Computed values

According to r²SCAN, orthorhombic Co2CaGeC (space group Cmcm) has an unscreened plasma frequency of 3.73 eV, an rms Fermi velocity ⟨v_F²⟩^(1/2) of 4.06 ×10⁵ m/s, a bulk resistivity × electron mean free path of 15.0 ×10⁻¹⁶ Ω m², an ω_p,min of 3.41 eV, a maximum plasma frequency of 3.97 eV and an electrical resistivity times electron mean free path (ρ·λ) for transport along the best axis of 12.5 ×10⁻¹⁶ Ω m².
At the r²SCAN level, BaPtAg2 (space group R3m) shows an unscreened plasma frequency of 4.51 eV, an rms Fermi velocity ⟨v_F²⟩^(1/2) of 7.08 ×10⁵ m/s, a bulk resistivity × electron mean free path of 18.0 ×10⁻¹⁶ Ω m², an ω_p,min of 2.84 eV, a maximum plasma frequency of 5.14 eV and an electrical resistivity times electron mean free path (ρ·λ) for transport along the best axis of 14.1 ×10⁻¹⁶ Ω m².
According to r²SCAN, orthorhombic Zn3CuCa (space group Cmcm) has an unscreened plasma frequency of 4.98 eV, an rms Fermi velocity ⟨v_F²⟩^(1/2) of 6.69 ×10⁵ m/s, a bulk resistivity × electron mean free path of 14.5 ×10⁻¹⁶ Ω m², an ω_p,min of 4.67 eV, a maximum plasma frequency of 5.48 eV and an electrical resistivity times electron mean free path (ρ·λ) for transport along the best axis of 12.8 ×10⁻¹⁶ Ω m².
According to r²SCAN, Ti2Cu2Zn (space group I4/mmm) has an unscreened plasma frequency of 4.66 eV, an rms Fermi velocity ⟨v_F²⟩^(1/2) of 5.44 ×10⁵ m/s, a bulk resistivity × electron mean free path of 12.6 ×10⁻¹⁶ Ω m², an ω_p,min of 4.16 eV, a maximum plasma frequency of 4.89 eV and an electrical resistivity times electron mean free path (ρ·λ) for transport along the best axis of 11.7 ×10⁻¹⁶ Ω m².